Calculated properties

We ran GGA-PBEsol on La3Mg4Y (No. 123) (remark: without LO-TO splitting) and found that its highest optical phonon frequency at Γ is 215 cm-1.